Q: What does r²SCAN+U give for MnYbO₄ [No. 141]?
A: The theoretical band gap with SOC is 0.00 eV.

Q: What does r²SCAN+rVV10 with HSE06 band edges give for a BN(110) [F4̄3m]/Li₂CeN₂(101̄1) [P3̄m1] stack?
A: The valence-band edge of the film above that of the substrate is -1.51 eV and the conduction-band edge of the film above that of the substrate is 1.61 eV.

Task: estimate the r²SCAN result for CaNi9Si2 [I41/amd].
Answer: average Bader charge of Ca 1.40 e, average Bader charge of Ni -0.26 e and average Bader charge of Si 0.46 e

Q: What does r²SCAN+U+rVV10 give for Co₂MgKCl₈ [No. 2]?
A: The electron effective mass along a direction 17° from the reciprocal axis c* is 8.6 m_e and the electron effective mass m_e* (14° off the b-axis) is 13 m_e.

Task: estimate the r²SCAN+SOC result for n-type carriers in InMgAg₂F₇ weberite.
Answer: thermopower at 300 K for a doping level of 1e+18 cm⁻³ -410 uV/K, thermopower at 300 K for a doping level of 1e+19 cm⁻³ -218 uV/K and thermopower at 300 K for a doping level of 1e+20 cm⁻³ -71 uV/K

Q: What does r²SCAN give for Co₂Fe₂LaB [No. 35]?
A: The formation energy from the elements is -0.10 eV per atom.

Task: estimate the r²SCAN+rVV10 result for a film of WSi₂(101) [I4/mmm] on YPO₄(100) [I4₁/amd].
Answer: minimum atom–atom distance between film and substrate 1.78 Å and interface dipole barrier 1.30 eV

Task: estimate the r²SCAN result for PuRbCsO₃ [No. 15].
Answer: theoretical band gap 1.08 eV

Task: estimate the r²SCAN+rVV10 result for a film of YPO₄(100) [I4₁/amd] on InN(101̄0) [P6₃mc].
Answer: ideal work of separation 1.65 J/m2, minimum atom–atom distance between film and substrate 2.12 Å and interface dipole barrier 0.81 eV

Task: estimate the r²SCAN result for Sn₃Ca(111) surface [No. 221].
Answer: surface energy σ 0.48 J/m2

Task: estimate the r²SCAN+U result for VNb₄Li₃O₁₂ [No. 1].
Answer: product of resistivity and electron mean free path along the least favourable axis 75.2 ×10⁻¹⁶ Ω m² and spin polarization of the current -97 %

Task: estimate the HSE06+SOC result for AlRuFeV [No. 216].
Answer: n_i(600 K) 6.2e+16 cm⁻³ and n_i(900 K) 1.4e+18 cm⁻³

Task: estimate the r²SCAN result for CuNd₃SiS₇ [No. 173] (300 K).
Answer: phonon thermal conductivity in the a direction inside one 100 nm grain 1.4 W/(m K), phonon thermal conductivity in the b direction inside one 100 nm grain 1.4 W/(m K) and κ_L along c in a single 100 nm grain 2.2 W/(m K)

Q: What does r²SCAN give for KZn₂BO₃F₂ [No. 155]?
A: The bulk modulus K is 34 GPa.

Task: estimate the r²SCAN result for HfInS₂ [No. 166].
Answer: unscreened Drude plasma frequency ħω_p 4.37 eV, lowest principal unscreened plasma frequency 1.91 eV, energy of the lowest plasmon mode 2.26 eV, width of the transparent window on the high-energy side of the plasmon 0.00 eV and solar absorptance of an opaque sample 49 %

Task: estimate the r²SCAN result for Ir₄CoLa₂As₃ [No. 115].
Answer: magnetic moment 0.25 Bohr magnetons per atom

Q: What does HSE06 give for CoCs₂SiO₄ [No. 36]?
A: The formation energy from the elements is -2.15 eV per atom.

Task: estimate the PET-OMat-S (machine-learned potential) result for Ta3Cr [P4/mmm] (+1% biaxial strain in the (100) plane).
Answer: lowest optical phonon frequency at Γ (imaginary shown as negative) 89.79 cm⁻¹

Task: estimate the r²SCAN result for GaPtTh [No. 189].
Answer: number of 6d electrons per thorium atom in filled states 2.7, band center ε_6d − E_F of occupied Th states -3.07 eV, number of 5f electrons per thorium atom in filled states 0.6, band center ε_5f − E_F of occupied Th states -2.25 eV, number of 5d electrons per platinum atom in filled states 8.7 and band center ε_5d − E_F of occupied Pt states -4.12 eV

Task: estimate the r²SCAN result for Y2O [P-3m1].
Answer: bulk modulus K 85 GPa

Q: What does r²SCAN give for Sn₄Ni₂La₃ [No. 12]?
A: The absorption cross section per unit volume of a small sphere in water from 400 to 700 nm is 16 μm²/μm³ and the absorption cross section per unit volume of a small sphere in water from 700 to 1350 nm is 6.7 μm²/μm³.

Q: What does r²SCAN give for Sc₈P₃NSe₄ [No. 166]?
A: The stiffness coefficient c11 is 195 GPa, the stiffness coefficient c12 is 50.0 GPa, the stiffness coefficient c13 is 60.2 GPa, the stiffness coefficient c33 is 180 GPa, the stiffness coefficient c44 is 77.7 GPa and the stiffness coefficient c14 is -16.0 GPa.

Task: estimate the r²SCAN result for kotoite (magnesium orthoborate) (600 K).
Answer: upper cut-off frequency enclosing 50% of the integrated spectral thermal conductivity κ(ω) for 100 nm grains 146 cm⁻¹ and upper cut-off frequency enclosing 90% of the integrated spectral thermal conductivity κ(ω) for 100 nm grains 305 cm⁻¹

Q: What does r²SCAN+rVV10 give for CH₁₀BN₃ [No. 141]?
A: The splitting of the top two valence bands is 0.00 eV.